Calculated properties

ZnCdSe4 in P21/c
functional: r2SCAN
computed minimum direct band gap: 1.321 eV

CrMg3O6 in R3, no. 146, lattice fixed to that of Mg3MoO6
functional: r2SCAN
B_0: 76 GPa